Calculations on Cs4YI7 (space group C2/m) with r2SCAN+rVV10 yield a mean Bader atomic volume of cesium of 40.9 Å^3, a mean Bader atomic volume of yttrium of 15.8 Å^3 and a mean Bader atomic volume of iodine of 55.1 Å^3. With r2SCAN+rVV10 with HSE06 band edges, we obtain for P-3m1 HfS2(0001) on F-43m BP(110) a valence band lineup (HfS2 measured from BP) of -0.80 eV and a conduction band lineup (HfS2 measured from BP) of -0.90 eV.